## titania-II (No. 60)
GGA-PBEsol results
unit cell volume: 122.0 Å³
number of atoms in the cell: 12

## ordered Cs0.5Li0.5Cl (No. 154)
r²SCAN+rVV10 results
volume of the unit cell (12 atoms): 375.8 Å³